{"compound": "BaSr₃AsBiO", "space_group": "I4mm", "method": "r2SCAN+D3(BJ)-ATM", "volume of the conventional unit cell (14 atoms) [Å³]": 427.6, "volume per atom [Å³]": 30.55}
{"compound": "cubic elpasolite Cs₂KMnF₆", "method": "revPBE", "cell volume V (Z = 4) [Å³]": 836.0}
{"compound": "WGeSi", "space_group": "I4mm", "method": "HSE06", "conventional cell volume (Z = 2) [Å³]": 84.86}
{"compound": "LuSbO₃", "space_group": "R3m", "method": "rVV10", "volume of the conventional unit cell (hexagonal axes) [Å³]": 258.7, "number of atoms in the cell": 15, "volume per atom [Å³]": 17.24}
{"compound": "ZrVCl₆", "space_group": "P3̄1m", "method": "r2SCAN+D4", "unit cell volume (8 atoms) [Å³]": 211.0}
{"compound": "Ti₃MoCN₃", "space_group": "Pmm2", "method": "GGA-PBEsol", "unit cell volume [Å³]": 76.42, "number of formula units Z": 1, "volume per atom [Å³]": 9.552}
{"compound": "purple gold (AuAl₂)", "method": "revPBE", "volume of the conventional unit cell [Å³]": 227.8, "number of formula units Z": 4}
{"compound": "moganite (SiO₂)", "method": "GGA-PBEsol", "unit cell volume [Å³]": 469.1, "number of formula units Z": 12}
{"compound": "Zn₃PoBr₄", "space_group": "Cm", "method": "r2SCAN+rVV10", "cell volume V [Å³]": 474.2, "number of atoms in the cell": 16, "volume per atom [Å³]": 29.64}
{"compound": "trigonal weberite Na₂MnCrF₇", "method": "r2SCAN+U", "unit cell volume [Å³]": 856.7, "number of formula units Z": 6}
{"compound": "D023 MnPd3", "space_group": "I4/mmm", "method": "SevenNet-0 (machine-learned potential)", "unit-cell volume [Å³]": 244.1, "number of atoms in the cell": 16, "volume per atom [Å³]": 15.25}
{"compound": "Au₄In₇Pd", "space_group": "P4̄3m", "method": "r2SCAN+SOC", "unit cell volume [Å³]": 272.0, "number of formula units Z": 1, "volume per atom [Å³]": 22.66}
{"compound": "YCu₂Ge₂", "space_group": "I4/mmm", "method": "r²SCAN", "volume of the unit cell (Z = 2) [Å³]": 166.9}
{"compound": "In₄Al₃Sb₇", "space_group": "R3m", "method": "GGA-PBEsol", "unit cell volume (hexagonal axes) [Å³]": 1352, "number of formula units Z": 3}
{"compound": "HfMn₅", "space_group": "F4̄3m", "method": "r²SCAN", "cell volume V [Å³]": 345.8, "number of atoms in the cell": 24}
{"compound": "CuGaW₂O₈", "space_group": "P2", "method": "SevenNet-0 (machine-learned potential)", "cell volume [Å³]": 135.2, "number of atoms in the cell": 12}
{"compound": "CoCuSi₂", "space_group": "Pmc2₁", "method": "GGA-PBEsol", "unit cell volume [Å³]": 97.26, "number of atoms in the cell": 8, "volume per atom [Å³]": 12.16}
{"compound": "BaGa₂B₂O₇", "space_group": "Cmcm", "method": "GGA-PBEsol", "conventional cell volume (Z = 4) [Å³]": 589.2}
{"compound": "LiNbPtZn", "space_group": "F4̄3m", "method": "LC-ωPBE", "conventional cell volume [Å³]": 223.5, "number of atoms in the cell": 16}
{"compound": "Co₃Ir₂Si₅", "space_group": "C2/m", "method": "GGA-PBEsol", "volume of the conventional unit cell (Z = 2) [Å³]": 237.2}
{"compound": "SbRuFe₂O₆", "space_group": "R3", "method": "SevenNet-l3i5 (machine-learned potential)", "unit cell volume (hexagonal axes, 30 atoms) [Å³]": 343.4}
{"compound": "RbPbBr3", "space_group": "R-3c", "method": "r²SCAN", "conventional cell volume (hexagonal axes) [Å³]": 1182, "number of formula units Z": 6}
{"compound": "CdHgSe₂", "space_group": "P4̄m2", "method": "Stillinger-Weber (force field)", "unit cell volume [Å³]": 111.7, "number of atoms in the cell": 4}
{"compound": "NaSnP", "space_group": "P6₃mc", "method": "PET-OMAD-S (machine-learned potential)", "unit cell volume [Å³]": 150.0, "number of formula units Z": 2}
{"compound": "HgMg₂ZnTe₄", "space_group": "Pmm2", "method": "HSE06", "unit-cell volume (8 atoms) [Å³]": 262.8}
{"compound": "Cd₄Hg₂SeTe₅", "space_group": "P3m1", "method": "Stillinger-Weber (force field)", "cell volume [Å³]": 393.7, "number of atoms in the cell": 12, "volume per atom [Å³]": 32.81}
{"compound": "CoF₃", "space_group": "I4₁/a", "method": "r2SCAN+U", "conventional cell volume (Z = 8) [Å³]": 531.5}
{"compound": "Pb₃SnSe₄", "space_group": "R3̄m", "method": "GGA-PBEsol", "unit cell volume (hexagonal axes) [Å³]": 667.7, "number of formula units Z": 3, "volume per atom [Å³]": 27.82}
{"compound": "AgB₅S₈", "space_group": "Imm2", "method": "r²SCAN", "unit cell volume [Å³]": 415.5, "number of formula units Z": 2, "volume per atom [Å³]": 14.84}
{"compound": "ReSeS", "space_group": "F4̄3m", "method": "r²SCAN", "volume of the conventional unit cell (48 atoms) [Å³]": 911.5}
{"compound": "Cu₂SnS₃", "space_group": "Cc", "method": "r²SCAN", "unit cell volume [Å³]": 480.0, "number of atoms in the cell": 24, "volume per atom [Å³]": 20.00}
{"compound": "TaNbP₂O₁₀", "space_group": "Pm", "method": "PET-MAD-S 1.6 (machine-learned potential)", "volume of the unit cell [Å³]": 171.5, "number of formula units Z": 1, "volume per atom [Å³]": 12.25}